Computed values

According to BSE on r2SCAN, CdIn2GeN4 (I-42m) has a linear dichroism at the N 1s absorption edge of 0.35 Mb and an energy of the first N K-edge peak below the conduction band minimum (BSE) of -3.2 eV.